## Sr2CuNiN2 in Pmmm
r2SCAN results
formation energy: -0.58 eV/atom

## I4mm BaSrTi2O6(100) [perovskite (110)] on Pnma GeSe(001)
r2SCAN+rVV10 results
work of separation: 0.47 J/m²
shortest distance across: 1.83 Å
interface dipole: -0.52 eV

## ordered Ta0.5Nb0.5N in P-6, start: r²SCAN
G0W0@r2SCAN results
lifetime of electrons at 2 eV by G0W0: 13.2 fs
inelastic mean free path of electrons at 2 eV by G0W0: 3.7 nm
lifetime of holes at 2 eV by G0W0: 17.6 fs
inelastic mean free path of holes at 2 eV by G0W0: 5.6 nm
inelastic mean free path of electrons at 5 eV by G0W0: 0.8 nm

## ordered Mg0.2Zn0.8Te in P3m1
HSEsol results
electronic permittivity: 6.84
lowest optical vibration at Γ: 16 cm⁻¹
highest vibration at Γ, with the longitudinal shift: 303 cm⁻¹

## NbRuAu in Pmma
r2SCAN results
shear modulus: 51 GPa
Young's modulus: 140 GPa

## gallium(III) nitride, Ge_{Ga}–N_{i} center
r2SCAN results
transition level above valence band (+2/+1): 0.65 eV
transition level above valence band (+1/0): 1.28 eV

## V2W in P-3m1, (21-30) surface
r2SCAN results
surface energy: 2.99 J/m2

## HfCoAl in P-62m
r2SCAN results
states at Fermi level with spin-orbit coupling: 0.56 per eV per atom
cohesive energy with spin-orbit coupling: 5.27 eV/atom